First-principles data

Crystal	Symmetry	Theory	Remark	Result
Rb2SnBr2Cl4	I4/mmm	HISS	-	volume of the unit cell 569.8 Å³; number of formula units Z 2
diamond-cubic Ge	Fd-3m	r2SCAN+D4	-	volume of the unit cell (8 atoms) 180.8 Å³; volume per atom 22.60 Å³
LiLu3O5	P-1	HSE	-	volume of the unit cell (Z = 2) 235.1 Å³
La2Si2O7	C2/m	HSE	-	volume of the unit cell (Z = 2) 323.0 Å³
Zr2TiMo9	Immm	HSE	-	volume of the unit cell 390.6 Å³; number of formula units Z 2
SrBi2TiO6	R32	LAK	-	volume of the unit cell (hexagonal axes, Z = 3) 505.6 Å³; volume per atom 16.85 Å³
CuAlSnSe4	I-4	HSE	-	volume of the unit cell 354.6 Å³; number of formula units Z 2; volume per atom 25.33 Å³
face-centered cubic Au	-	r²SCAN	-	volume of the unit cell (4 atoms) 70.26 Å³
GeBi2Se4	R3m	r2SCAN+rVV10	-	volume of the unit cell (hexagonal axes) 573.4 Å³; number of formula units Z 3
SnP2S6	R3	BLYP	it relaxed far from the starting structure	volume of the unit cell (hexagonal axes) 1234 Å³; number of formula units Z 3; volume per atom 45.71 Å³
CuO	P4_2/mmc	LAK	-	volume of the unit cell (4 atoms) 45.11 Å³; volume per atom 11.28 Å³
InGa4AlSb6	P3m1	GGA-PBE	-	volume of the unit cell 373.9 Å³; number of formula units Z 1
MgScCo4	F-43m	PET-OMat-S (machine-learned potential)	-	volume of the unit cell (Z = 4) 323.4 Å³; volume per atom 13.47 Å³
CaCo3As2	C2/m	r²SCAN	-	volume of the unit cell 374.2 Å³; number of formula units Z 4
IrSe2	Pnma	vdW-DF3-opt2	-	volume of the unit cell 476.9 Å³; number of atoms in the cell 24; volume per atom 19.87 Å³
Hf12Ta2Sn	R-3	r²SCAN	-	volume of the unit cell (hexagonal axes, Z = 3) 974.7 Å³; volume per atom 21.66 Å³